First-principles data

Compound; Symmetry; System; Functional; Remark; Result
Tl₂TiGe₃O₉; P6₃/m; -; r2SCAN; -; energy separation ΔE to the next valence band 0.01 eV
Mo₄SSe₂Te₅; Cm; N_Se defect (site 2 of 2), 1 in 4; LDA; doubtful; "net magnetic moment of the simulation cell (spin only) 0.000 μB; maximum site-projected spin moment 0.000 μB"
glassy Si₂₈Ge₅Se₆₇; -; -; r2SCAN with HSE06's shift; "a learned potential made the glass; this method failed a lab check: Tauc gap, between like materials"; theoretical band gap energy by the Tauc method 2.41 eV
Ca₄GeSe₅; I4; -; HSEsol; -; theoretical VBM–CBM gap 2.63 eV